{"formula": "monoclinic magnesium vanadium oxide (Mg₅VO₆)", "sg": "C2/m", "case": "(010) slab, 4.5 Å film", "xc": "mBEEF", "remark": "doubtful", "work function [eV]": 3.04}
{"formula": "hexagonal La₃AuGeSe₇", "sg": "P6₃", "xc": "r2SCAN+rVV10 shifted to the HSE06 gap", "long-wavelength refractive index": 2.83, "clamped-ion dielectric permittivity ε(∞)": 8.01, "index of refraction n for 589 nm light": 3.13, "birefringence Δn at long wavelengths": 0.078, "birefringence (λ = 589 nm)": 0.114, "photon energy at which the direct absorption coefficient reaches 1 μm⁻¹ [eV]": 2.42}
{"formula": "orthorhombic ordered AlP₀.₆Sb₀.₄", "sg": "Imm2", "xc": "PBEsol", "remark": "without LO-TO splitting", "highest optical phonon frequency at Γ [cm-1]": 429}
{"formula": "monoclinic strontium tin nitride (Sr₃SnN)", "sg": "C2/m", "case": "119Sn Mössbauer spectroscopy", "xc": "r2SCAN+rVV10", "Sn Mössbauer shift δ (w.r.t. CaSnO₃ or SnO₂) [mm/s]": 2.05, "Sn quadrupole splitting [mm/s]": -2.23, "electric field gradient (EFG) Vzz at tin nuclei [×10²¹ V/m²]": 26.7, "EFG asymmetry parameter η at the Sn site": 0.22}
{"formula": "monoclinic lead manganese oxide (Pb₂Mn₃O₈)", "sg": "C2/m", "xc": "r2SCAN+U+rVV10", "magnetic moment [μB/atom]": 0.69}
{"formula": "cubic calcium tin oxide (Ca₆Sn₂O)", "sg": "Fm3̄m", "xc": "r²SCAN", "magnetic moment [μB/atom]": 0.00}
{"formula": "Ge3Si5", "sg": "R3m", "case": "+0.8% uniaxial strain along [0001]", "xc": "HSE12s", "frequency of the lowest Γ-point optical mode (negative values denote imaginary frequencies) [cm-1]": 66.63}
{"formula": "V2MoFe", "sg": "P4/mmm", "xc": "r²SCAN", "magnetic moment [μB/atom]": 0.15}
{"formula": "orthorhombic intermetallic Sr₂Pd₂Au", "sg": "Immm", "xc": "r²SCAN", "Drude plasma energy ħΩ_p [eV]": 4.12, "vF,rms [×10⁵ m/s]": 7.24, "λ × ρ0 [×10⁻¹⁶ Ω m²]": 21.4, "smallest principal plasma frequency [eV]": 3.50, "maximum plasma frequency [eV]": 4.66, "ρλ product along the best axis [×10⁻¹⁶ Ω m²]": 16.5}
{"formula": "P63/mmc Ti2GaN(0001) on P4/mmm TlAlF4(001)", "xc": "r2SCAN+rVV10", "minimum interfacial distance [Å]": 2.68, "interface dipole barrier [eV]": 1.30}
{"formula": "triclinic C₁₁H₁₂N₂O₉", "sg": "P1̄", "xc": "r2SCAN+rVV10 shifted to the HSE06 gap", "principal refractive index at 589 nm (axis close to the bc-plane normal)": 1.50, "n at 589 nm along the indicatrix axis 25° from the crystallographic c axis": 1.91, "index of refraction at 589 nm along a principal axis tilted 14° from b": 2.00}
{"formula": "cubic Ba₂BiGeO₆", "sg": "Fm3̄m", "xc": "r2SCAN+rVV10", "heat of formation [eV/atom]": -2.25}
{"formula": "rhombohedral calcium tungsten oxide (Ca₃WO₆)", "sg": "R3̄", "xc": "r²SCAN", "average on-site force constant of Ca [N/m]": 151, "average on-site force constant of W [N/m]": 602, "average on-site force constant of O [N/m]": 203}
{"formula": "Zr2Co3Ni4", "sg": "Fmmm", "xc": "r2SCAN + spin-orbit coupling", "anisotropy constant K [MJ/m³]": 0.85, "E_MCA [meV per magnetic atom]": 0.20, "anisotropy field [T]": 4.8, "κ (magnetic hardness)": 2.34, "theoretical maximum energy product [kJ/m³]": 39, "spin magnetization [T]": 0.44}
{"formula": "La5IrAu2", "sg": "Pbam", "xc": "r²SCAN", "g(EF) [per eV per atom]": 1.01}
{"formula": "orthorhombic calcium tin fluoride (Ca₃SnF₂)", "sg": "Cmcm", "xc": "r²SCAN", "position of the strongest infrared absorption band [cm-1]": 310, "integrated intensity of the strongest infrared absorption band [km/mol]": 781, "total IR intensity [km/mol]": 2888, "largest ωLO among the polar modes [cm-1]": 407}